Within r2SCAN+rVV10 with HSE06 band edges, Se on I's site in alpha-BeI2 [Ibam] is found to have a ZPL energy for electron capture by the 0 charge state of 3.05 eV, a Franck–Condon shift for electron capture at charge 0 of 0.58 eV, an average phonon energy for electron capture in charge state 0 of 44 meV, a classical energy barrier to non-radiative electron capture by the defect in charge state 0 of 2.66 eV, a PL band maximum ħω_max for radiative capture of a CBM electron in charge state 0 of 2.48 eV and a photoluminescence linewidth at room temperature for recombination of a conduction-band electron with the defect in charge state 0 of 0.45 eV.
orthorhombic VCoGe [Pnma] was studied in DFT-r2SCAN, where its magnetic moment per atom equals 0.0 μB per atom.
Within DFT-r2SCAN, orthorhombic BaPtGa2 [Cmcm] is found to have an elastic shear modulus of 24.5 GPa, a Young's modulus of 65.1 GPa, a Poisson's ratio ν of 0.33, a volumetric mass density of 8.25 g/cm³, a B of 61.6 GPa and a universal anisotropy index A^U of 1.2.
Within r2SCAN with HSE06 band edges, N_O in tetragonal Ba2CaWO6 [I4/m] (crystallographic site 4e at (0, 0, 0.27), synthesis conditions most favoring the defect) is found to have an E_form at the VBM (q = +3) of -2.08 eV, an E_form at the VBM (q = +2) of -1.46 eV, an E_form at the VBM (q = 0) of 2.08 eV and an E_form at the VBM (q = -1) of 3.87 eV.
Within DFT-r2SCAN, triclinic RbY(SeO3)Cl2 [P-1] is found to have a pressure dependence ∂ν_i/∂P of the highest-frequency vibration of 10.0 cm-1/GPa, a Grüneisen parameter of the highest-frequency mode of 0.27, a lowest Grüneisen parameter among modes from 50 cm-1 upward of -0.8 and a K of 23 GPa.
Within r2SCAN+rVV10, CsSrBr3 [Pnma] is found to have a computed band gap E_g of 5.3 eV.
monoclinic Zr2NbC2 [C2/c] was studied in DFT-r2SCAN, where its computed band gap E_g equals 0.0 eV.
tetragonal Y4Rh3Ag [P4/mmm] was studied in DFT-r2SCAN, where its maximum ρλ over the transport axes equals 18.6 ×10⁻¹⁶ Ω m².
cubic LiZrRhPb [F-43m] was studied in BEEF-vdW, where its volume equals 18 Å3/atom.
IrSi3P3 [P21] was studied in DFT-r2SCAN, where its b-axis electron effective mass equals 0.29 m0, its m_e* (18° from a*) equals 1.3 m0 and its effective mass of electrons at an angle of 18° to the crystallographic c axis equals 1.6 m0.
The (010) surface of SrCu2In5 [C2/m] (7.8 Å film) was studied in DFT (LDA), where its workfunction equals 4.2 eV.
Hole carriers in beta-CuI [P63mc] was studied in r2SCAN + SOC, where its (S²σ/τ)_max at room temperature equals 6.0 ×10¹⁰ W/(m K² s), its (S²σ/τ)_max at T = 600 K equals 17 ×10¹⁰ W/(m K² s) and its (S²σ/τ)_max at T = 900 K equals 34 ×10¹⁰ W/(m K² s).